Al1 Au2 La1 Si1 in No. 129 / r2SCAN meta-GGA / real part of the dielectric function at 633 nm 2.6 / ε_2 at 633 nm 15
Cu1 Ga4 In1 O8 in No. 216 / MACE-MPA-0 (machine-learned potential) / cell volume per atom 11.3 Å³/atom
MgP2O6 in P-31m, on the lattice of MgAs2O6 / DFT (PBEsol) / frequency of the lowest Γ-point optical mode (negative values denote imaginary frequencies) 179.5 cm^-1
Mo2 S8 Ta1 W1 in No. 8, under biaxial strain of -3.6% in the (100) plane, other dimensions fixed / GFN1-xTB (tight binding) / DOS near E_F (about ±0.4 eV) 0.371 states/eV per atom / E_strained − E_unstrained 31.32 meV per atom / average in-plane stress (tensile positive) -8.811 GPa
(10-10) Pd5 Sn1 surface in No. 155, film thickness 5.5 Å / HSE06 hybrid DFT / DOS near E_F (about ±0.2 eV) 0.475 states/eV per atom
Au1 Pd5 Sb3 in No. 193, at 2.5 gigapascals / r²SCAN+SOC / DOS near E_F (about ±0.4 eV) 0.378 states/eV per atom
Cl4 Cs1 K1 Rb2 in No. 10 / r²SCAN+rVV10 / E_hull 28 meV per atom / crystal binding energy relative to isolated atoms 3.35 eV atom⁻¹ / ρ_calc 2.82 g/cm³
NbMn6Al6Si8 in I4/mmm, double counting: fixed, bands: pbesol, kelvin: 600 / PBEsol+DMFT at 600 K with a fixed double counting, paramagnetic / paramagnetic DMFT band gap 0.0 eV / effective mass enhancement from dynamical mean-field theory 1.17 / DMFT Sommerfeld coefficient C_el/T per formula unit 4.6 mJ/(mol K²) / largest dynamically screened local magnetic moment along a single axis in the paramagnetic phase (DMFT) 0.10 μ_B / maximum root-mean-square z component of the instantaneous local moment in DMFT 1.76 μ_B